Computed values

Formula  Symmetry  Functional  Magnetisation μ_0M computed with the r²SCAN functional [T]  Magnetocrystalline anisotropy field from self-consistent r2SCAN calculations [T]  Upper bound on (BH)_max from self-consistent r2SCAN [kJ/m³]  Self-consistent r2SCAN magnetic hardness parameter
GaIr₄Mn₇  I-4m2  r2SCAN  0.28  49.9  16  9.43